Computed values

crystal & symmetry & system & theory & remark & result \\
\hline
gallium nitride & - & Ga self-interstitial (Gaᵢ) & hybrid DFT (HSE06) & shallow levels aren't counted & most positive stable charge state 3 e; lowest stable charge state q_min 1 e \\
ordered Cd₀.₇₅Zn₀.₂₅Se & P-43m & Se on the Zn site (Se_Zn) & DD-RSH-CAM & further charges may be stable & ε(2+/+) − Ev 0.45 eV; Ec − ε(2+/+) 1.77 eV; ε(+/0) − Ev 0.73 eV; Ec − ε(+/0) 1.49 eV; ε(0/2-) − Ev 2.01 eV; Ec − ε(0/2-) 0.20 eV \\
strontium tellurite & P2₁/c & - & DFT (r2SCAN) & - & bulk modulus B 48 GPa \\
PaLiPN & P4/nmm & - & r2SCAN shifted to the HSE06 gap & - & zero-frequency electronic refractive index 3.84; optical permittivity ε_opt 14.7; real refractive index (589 nm) 4.64; double refraction at long wavelengths 0.466; Δn(589 nm) 0.141; direct-transition absorption onset at α = 1 × 10⁴ cm⁻¹ 0.81 eV \\
amorphous InGaZnO4 & - & Ta on In's site, mean over sites, Fermi level at the valence band's top, against bcc Ta and tetragonal In & DFT (r2SCAN) & the same calculation in HSE06 failed its lab check; a learned potential made the glass; only 1 of 6 sites gave a value & formation energy in charge state +1 -4.51 eV \\
Hg₂BeSSe₂ & Cmc2₁ & - & DFT-PBEsol & without LO-TO splitting & highest optical phonon frequency at Γ 533 cm^-1 \\
LaBa₂S₃ & P-3m1 & - & r2SCAN+rVV10 & - & magnitude of CQ(La) 18.8 MHz; La NQR frequency ν_NQR (highest line) 4.03 MHz \\
CoRaF₆ & C2/m & - & r2SCAN+U & - & conduction-band density-of-states effective mass 28 m₀; electron effective density of states (Nc) at 300 K 3.6e+21 per cm³; ΔE to next CB (same spin) 0.41 eV; effective mass (holes) 11 m₀; valence band DOS mass 8.0 m₀; effective density of states in the valence band at 300 K 5.7e+20 per cm³ \\
Y2Ge2O7 & P43212 & neutral O vacancy, site 4a at 0.2 0.2 0, O-rich & DFT (r2SCAN) & - & energy of formation 3.81 eV \\
SrB2O4 & P21/c & holes & r2SCAN+SOC & The holes are so heavy that they may hop rather than move in bands, which the calculation assumes & Seebeck coefficient (1e+18 cm⁻³ doping, 600 K) 836 μV K⁻¹; Seebeck coefficient (1e+19 cm⁻³ doping, 600 K) 638 μV K⁻¹; Seebeck coefficient (1e+20 cm⁻³ doping, 600 K) 439 μV K⁻¹; Seebeck coefficient (1e+21 cm⁻³ doping, 600 K) 240 μV K⁻¹ \\
CuPt₁₄Pd & Amm2 & - & DFT (r2SCAN) & - & intraband plasma frequency 5.07 eV; RMS Fermi velocity 3.14 ×10⁵ m/s; ρ0λ product 6.85 ×10⁻¹⁶ Ω m²; minimum plasma frequency 3.51 eV; largest intraband plasma frequency 5.71 eV; resistivity–mean free path product along the best axis 5.71 ×10⁻¹⁶ Ω m² \\
CrCmO₄ & I4₁22 & - & r2SCAN+U & - & E above hull 0.0 meV per atom; mass density 7.15 g/cm3; M_tot 8 μB per formula unit; formation energy with SOC -2.662 eV per atom \\